Calculated properties

Calculations on PtTe (space group R-3m) (orbitals: Pt Te) with r2SCAN+rVV10 yield a calculated isolated monolayer bandgap of 0.00 eV.